B3LYP predicts that CaSiN2 [Pbca] has a calculated smallest valence-to-conduction band separation at the same k-point of 5.13 eV. Measurements on it find an optical gap of 4.16 eV (orthorhombic, powder, diffuse reflection spectrum).
HSE06 gives AgMo3O4(PO4)3 [P-1] a calculated smallest valence-to-conduction band separation at the same k-point of 2.19 eV.